Simulation summary

[AMSET without the carriers' screening of phonons (r2SCAN's bands fitted to HSE06's, without spin-orbit coupling)] stannite CuZn2GaSe4 (I-42m), temperature: 600, bands: hse06, carriers: holes, doping: 19: hole mobility at 600 K (AMSET) = 18 cm2/V·s, AMSET hole mobility along the second-best axis at 600 K = 18 cm2/V·s, Fröhlich scattering fraction for holes in the impurity-free crystal at 600 K = 96 %, hole POP scattering rate at 600 K (undoped crystal) = 128.1 per ps, μ_h (p = 10¹⁹ cm⁻³, 600 K, AMSET) = 14 cm2/V·s, electrical conductivity σ computed with AMSET for 10¹⁹ cm⁻³ hole doping at 600 K = 23 S/cm
[AMSET without the carriers' screening of phonons (r2SCAN's bands fitted to HSE06's, with spin-orbit coupling)] magnesium mercury cadmium selenide (MgHgCd2Se4) (I-42m): hole mobility at 600 K (AMSET) = 7 cm2/V·s, maximum p-type power factor at 600 K from AMSET = 7.9 μW/(cm K²), p-type Seebeck coefficient S (10¹⁹ cm⁻³, 600 K, AMSET) = 432 μV K⁻¹, p-type zT_max at 600 K for an assumed κ_lat = 0.34, AMSET hole mobility along the second-best axis at 600 K = 7 cm2/V·s, hole POP scattering rate at 600 K (undoped crystal) = 258.7 per ps